Calculated properties

Cu2(SeO3)2·H2O (P21/c) was studied in r2SCAN, where its calculated band gap equals 1.10 eV.